Cs3CaCe2S6 [C2/m] by r²SCAN+rVV10 => mean Bader charge (Cs) 0.79 e, mean Bader charge (Ca) 1.53 e, mean Bader charge (Ce) 1.96 e, mean Bader charge (S) -1.30 e
scandium indium selenide (Sc₃InSe) [P2₁/m] by DFT-r2SCAN => mean Bader charge (Sc) 1.14 e, mean Bader charge (In) -1.72 e, mean Bader charge (Se) -1.70 e
cesium thallium cadmium selenide (CsTlCdSe₂) [C2/m] by r²SCAN+rVV10 => mean Bader charge (Cs) 0.78 e, mean Bader charge (Tl) 0.39 e, mean Bader charge (Cd) 0.76 e, mean Bader charge (Se) -0.97 e
Ag-Au-Zn compound Ag₄AuZn₅ [P4/mmm] by DFT-r2SCAN => mean Bader charge (Ag) -0.29 e, mean Bader charge (Au) -0.69 e, mean Bader charge (Zn) 0.37 e
Ca-Sc-Ag-In compound CaScAgIn [F4̄3m] by DFT-r2SCAN => mean Bader charge (Ca) 1.33 e, mean Bader charge (Sc) 1.43 e, mean Bader charge (Ag) -1.23 e, mean Bader charge (In) -1.53 e
Mn-Pd-Cu compound Mn₂Pd₉Cu [P4/mmm] by DFT-r2SCAN => mean Bader charge (Mn) 0.98 e, mean Bader charge (Pd) -0.25 e, mean Bader charge (Cu) 0.31 e
praseodymium erbium sulfide (PrEr₃S₆) [P2₁/m] by DFT-r2SCAN => mean Bader charge (Pr) 1.97 e, mean Bader charge (Er) 1.98 e, mean Bader charge (S) -1.32 e
nickel ruthenium fluoride (NiRuF₅) [C2/c] by r²SCAN+U => mean Bader charge (Ni) 1.51 e, mean Bader charge (Ru) 1.83 e, mean Bader charge (F) -0.67 e
strontium cobalt tantalum oxide (Sr₃CoTaO₇) [Aea2] by r²SCAN+U => mean Bader charge (Sr) 1.61 e, mean Bader charge (Co) 1.67 e, mean Bader charge (Ta) 2.99 e, mean Bader charge (O) -1.35 e
chromium rhodium nitride (Cr₂Rh₂N) [R3̄m] by DFT-r2SCAN => mean Bader charge (Cr) 1.12 e, mean Bader charge (Rh) -0.37 e, mean Bader charge (N) -1.51 e
Ti2WPt [P4/mmm] by DFT-r2SCAN => mean Bader charge (Ti) 1.34 e, mean Bader charge (W) -1.11 e, mean Bader charge (Pt) -1.58 e
Sr₂ZnAsP [Cmc2₁] by r²SCAN+rVV10 => mean Bader charge (Sr) 1.41 e, mean Bader charge (Zn) 0.38 e, mean Bader charge (As) -1.54 e, mean Bader charge (P) -1.66 e
copper cobalt oxide (CuCo₂O₄) [I4₁/amd] by r²SCAN+U => mean Bader charge (Cu) 1.23 e, mean Bader charge (Co) 1.51 e, mean Bader charge (O) -1.06 e
YVFe4 [F-43m] by DFT-r2SCAN => mean Bader charge (Y) 1.48 e, mean Bader charge (V) 0.64 e, mean Bader charge (Fe) -0.53 e
Na₂Ga₂Te₃S [C2] by r²SCAN+rVV10 => mean Bader charge (Na) 0.85 e, mean Bader charge (Ga) 0.88 e, mean Bader charge (Te) -0.79 e, mean Bader charge (S) -1.09 e
Hf₅Ge₂Sb₂ [Cmce] by DFT-r2SCAN => mean Bader charge (Hf) 1.30 e, mean Bader charge (Ge) -1.67 e, mean Bader charge (Sb) -1.58 e
Y-Mg-Au compound YMg₂Au₈ [C2/m] by DFT-r2SCAN => mean Bader charge (Y) 1.84 e, mean Bader charge (Mg) 1.64 e, mean Bader charge (Au) -0.64 e
iron niobium oxide (FeNb₂O₆) [P2₁/c] by r²SCAN+U => mean Bader charge (Fe) 1.54 e, mean Bader charge (Nb) 2.85 e, mean Bader charge (O) -1.21 e
(C₄H₄N₂)(C₂I₂F₄) [P1̄] by r²SCAN+rVV10 => mean Bader charge (C) 0.76 e, mean Bader charge (H) 0.09 e, mean Bader charge (N) -1.28 e, mean Bader charge (I) 0.20 e, mean Bader charge (F) -0.69 e
TaP₄S₄Cl₅ [P1̄] by r²SCAN+rVV10 => mean Bader charge (Ta) 2.52 e, mean Bader charge (P) 0.64 e, mean Bader charge (S) -0.59 e, mean Bader charge (Cl) -0.54 e
lizardite-2H1 (Mg₃Si₂O₅(OH)₄) by r²SCAN+rVV10 => mean Bader charge (Mg) 1.76 e, mean Bader charge (H) 0.58 e, mean Bader charge (Si) 3.33 e, mean Bader charge (O) -1.59 e
GeSeCl2 [Pnna] by r²SCAN+rVV10 => mean Bader charge (Ge) 1.47 e, mean Bader charge (Se) -0.45 e, mean Bader charge (Cl) -0.51 e
Hf-Fe-Al compound Hf₃Fe₄Al [P4/mmm] by DFT-r2SCAN => mean Bader charge (Hf) 1.25 e, mean Bader charge (Fe) -1.29 e, mean Bader charge (Al) 1.39 e
Hf₂ZrNiRh₂Al₃ [Amm2] by DFT-r2SCAN => mean Bader charge (Hf) 1.60 e, mean Bader charge (Zr) 1.57 e, mean Bader charge (Ni) -3.05 e, mean Bader charge (Rh) -2.59 e, mean Bader charge (Al) 1.15 e
nickel palladium selenide (NiPdSe₃) [P2₁/m] by DFT-r2SCAN => mean Bader charge (Ni) 0.40 e, mean Bader charge (Pd) 0.23 e, mean Bader charge (Se) -0.21 e
Ca-Pt-Sn compound Ca₂Pt₄Sn₃ [Cmce] by DFT-r2SCAN => mean Bader charge (Ca) 1.42 e, mean Bader charge (Pt) -1.14 e, mean Bader charge (Sn) 0.58 e
La₂SiO₄(CN₂) [P2₁/c] by DFT-r2SCAN => mean Bader charge (La) 2.23 e, mean Bader charge (Si) 3.30 e, mean Bader charge (C) 1.73 e, mean Bader charge (O) -1.57 e, mean Bader charge (N) -1.60 e
iron selenide (FeSe₂) [Pa3̄] by DFT-r2SCAN => mean Bader charge (Fe) 0.62 e, mean Bader charge (Se) -0.31 e
CsH2SI [Pmma] by r²SCAN+rVV10 => mean Bader charge (Cs) 0.84 e, mean Bader charge (H) 0.03 e, mean Bader charge (S) -0.16 e, mean Bader charge (I) -0.74 e
Rb₂IF [P4/nmm] by r²SCAN+rVV10 => mean Bader charge (Rb) 0.85 e, mean Bader charge (I) -0.81 e, mean Bader charge (F) -0.88 e
Rb₂TeCl₂F₄ [I4/mmm] by r²SCAN+rVV10 => mean Bader charge (Rb) 0.91 e, mean Bader charge (Te) 2.47 e, mean Bader charge (Cl) -0.63 e, mean Bader charge (F) -0.76 e
Fe7Sb10O18Br8 [P-1] by r²SCAN+U+rVV10 => mean Bader charge (Fe) 1.41 e, mean Bader charge (Sb) 1.93 e, mean Bader charge (O) -1.32 e, mean Bader charge (Br) -0.68 e